DFT results

| crystal | symmetry | theory | result |
|---|---|---|---|
| HfS$_{4}$Tl$_{2}$Zn | C2/m, no. 12 | MACE-MPA-0 (machine-learned potential) | volume of the conventional unit cell 382.9 Å³; number of formula units Z 2 |
| CrKSe | P4/nmm, no. 129 | r2SCAN+rVV10 | volume of the conventional unit cell (6 atoms) 144.8 Å³ |
| SeTa$_{2}$ | P4/nmm, no. 129 | MACE-MPA-0 (machine-learned potential) | volume of the conventional unit cell (Z = 2) 115.2 Å³ |
| Gd2W3O12 | P213 | r2SCAN | volume of the conventional unit cell (68 atoms) 1568 Å³ |
| CsF$_{6}$Pd | R$\bar{3}$, no. 148 | r2SCAN | volume of the conventional unit cell (hexagonal axes) 407.3 Å³; number of atoms in the cell 24 |
| Pt$_{2}$SrZn$_{3}$ | P6/mmm, no. 191 | r2SCAN | volume of the conventional unit cell (Z = 1) 110.5 Å³ |
| Al$_{3}$AsPSb | Cm, no. 8 | PET-MAD-S 1.6+D3(BJ) (machine-learned potential) | volume of the conventional unit cell (12 atoms) 284.4 Å³ |
| Ni4Al5O | P-4m2 | r2SCAN | volume of the conventional unit cell 477.2 Å³; number of atoms in the cell 40; volume per atom 11.93 Å³ |
| Pd$_{2}$Zn$_{3}$ | R$\bar{3}$m, no. 166 | MS-B86bl | volume of the conventional unit cell (hexagonal axes) 211.6 Å³; number of atoms in the cell 15; volume per atom 14.11 Å³ |
| GeTeZr | P4/nmm, no. 129 | r2SCAN | volume of the conventional unit cell (Z = 2) 143.2 Å³ |
| WAg8 | I4/mmm | HSE06 | volume of the conventional unit cell (Z = 2) 314.8 Å³ |
| B$_{3}$N$_{4}$Sc | Imm2, no. 44 | PBE+D3(BJ) | volume of the conventional unit cell 165.9 Å³; number of formula units Z 2; volume per atom 10.37 Å³ |
| V6BC3 | Amm2 | PET-OMat-S (machine-learned potential) | volume of the conventional unit cell (Z = 2) 186.5 Å³; volume per atom 9.323 Å³ |
| Cr$_{4}$Mg | I4/m, no. 87 | r2SCAN | volume of the conventional unit cell (10 atoms) 124.8 Å³ |
| BaLiSScSe$_{2}$ | Cmcm, no. 63 | HSE06 | volume of the conventional unit cell 560.9 Å³; number of formula units Z 4; volume per atom 23.37 Å³ |
| N$_{2}$SrZr | R$\bar{3}$m, no. 166 | vdW-DF2 | volume of the conventional unit cell (hexagonal axes) 185.9 Å³; number of formula units Z 3 |